With SCAN+rVV10, we obtain for CoPt4Zn (P4/mmm) (remark: doubtful: it includes the strain energy of another functional's geometry) a formation energy of -0.32 eV/atom.